Computed values

Formula  Symmetry  Method  Formation enthalpy [eV atom⁻¹]  measured
mercury(I) perrhenate  P-1, no. 2  r2SCAN meta-GGA  -1.4  -
Ba$_{3}$Mg$_{4}$Ir$_{4}$  I-43m, no. 217  r2SCAN meta-GGA  -0.2  -
CaPdIn  P-62m  r2SCAN meta-GGA  -0.7  -
α-aluminum oxyhydroxide  -  GGA-PBE  -2.3  formation enthalpy = -1998.9 kJ/mol for Al2O3(H2O) (diaspore, 298 K)